Calculated properties

ZrBeC [P63/mmc] by r²SCAN → formation energy -0.64 eV/atom
TiSbSe4 [C2/m] by HSE06+D3(BJ) (remark: doubtful: it includes the strain energy of another functional's geometry) → formation energy -0.69 eV/atom